Computed values

We ran r²SCAN shifted to the HSE06 gap on CsBiNb2O7 in Pmc21 and found that its lowest photon energy with direct absorption coefficient α_dir ≥ 1 μm⁻¹ is 4.36 eV, its calculated excess of the optical onset over the energy gap is 0.41 eV, its lowest photon energy with direct absorption coefficient α_dir ≥ 10 μm⁻¹ is 4.76 eV, its absorption coefficient at 589 nm from direct transitions is 0.00 per μm and its ideal solar conversion efficiency of a 0.5 micron thick PV cell without phonon-assisted absorption is 0.0 %.
We ran r²SCAN+U shifted to the HSE06 gap on SnGeVO6 in P42nm and found that its lowest photon energy with direct absorption coefficient α_dir ≥ 1 μm⁻¹ is 3.96 eV, its calculated excess of the optical onset over the energy gap is 0.83 eV, its lowest photon energy with direct absorption coefficient α_dir ≥ 10 μm⁻¹ is 4.19 eV, its absorption coefficient at 589 nm from direct transitions is 0.00 per μm and its ideal solar conversion efficiency of a 0.5 micron thick PV cell without phonon-assisted absorption is 0.9 %.
We ran r²SCAN shifted to the HSE06 gap on CsK5F6 in #12 and found that its lowest photon energy with direct absorption coefficient α_dir ≥ 1 μm⁻¹ is 7.98 eV, its calculated excess of the optical onset over the energy gap is 0.09 eV, its lowest photon energy with direct absorption coefficient α_dir ≥ 10 μm⁻¹ is 8.86 eV, its absorption coefficient at 589 nm from direct transitions is 0.00 per μm and its ideal solar conversion efficiency of a 0.5 micron thick PV cell without phonon-assisted absorption is 0.0 %.
We ran r²SCAN+U shifted to the HSE06 gap on CaCrF5 in #71 and found that its lowest photon energy with direct absorption coefficient α_dir ≥ 1 μm⁻¹ is 6.86 eV, its calculated excess of the optical onset over the energy gap is 1.56 eV, its lowest photon energy with direct absorption coefficient α_dir ≥ 10 μm⁻¹ is 6.92 eV, its absorption coefficient at 589 nm from direct transitions is 0.00 per μm and its ideal solar conversion efficiency of a 0.5 micron thick PV cell without phonon-assisted absorption is 0.0 %.
We ran r²SCAN shifted to the HSE06 gap on SrCa3S4 in #65 and found that its lowest photon energy with direct absorption coefficient α_dir ≥ 1 μm⁻¹ is 4.10 eV, its calculated excess of the optical onset over the energy gap is 0.70 eV, its lowest photon energy with direct absorption coefficient α_dir ≥ 10 μm⁻¹ is 4.25 eV, its absorption coefficient at 589 nm from direct transitions is 0.00 per μm and its ideal solar conversion efficiency of a 0.5 micron thick PV cell without phonon-assisted absorption is 0.0 %.
We ran r²SCAN+rVV10 shifted to the HSE06 gap on RbNaB2Br8 in #148 and found that its lowest photon energy with direct absorption coefficient α_dir ≥ 1 μm⁻¹ is 5.97 eV, its calculated excess of the optical onset over the energy gap is 0.05 eV, its lowest photon energy with direct absorption coefficient α_dir ≥ 10 μm⁻¹ is 6.27 eV, its absorption coefficient at 589 nm from direct transitions is 0.00 per μm and its ideal solar conversion efficiency of a 0.5 micron thick PV cell without phonon-assisted absorption is 0.0 %.
We ran r²SCAN+rVV10 shifted to the HSE06 gap on C10H20O2 in #4 and found that its lowest photon energy with direct absorption coefficient α_dir ≥ 1 μm⁻¹ is 7.22 eV, its calculated excess of the optical onset over the energy gap is 0.01 eV, its lowest photon energy with direct absorption coefficient α_dir ≥ 10 μm⁻¹ is 8.20 eV, its absorption coefficient at 589 nm from direct transitions is 0.00 per μm and its ideal solar conversion efficiency of a 0.5 micron thick PV cell without phonon-assisted absorption is 0.0 %.
When MnMo2O8 in #2 is calculated with r²SCAN+U+rVV10 shifted to the HSE06 gap, the lowest photon energy with direct absorption coefficient α_dir ≥ 1 μm⁻¹ is 3.61 eV, the calculated excess of the optical onset over the energy gap is 0.27 eV, the lowest photon energy with direct absorption coefficient α_dir ≥ 10 μm⁻¹ is 3.83 eV, the absorption coefficient at 589 nm from direct transitions is 0.00 per μm and the ideal solar conversion efficiency of a 0.5 micron thick PV cell without phonon-assisted absorption is 1.0 %.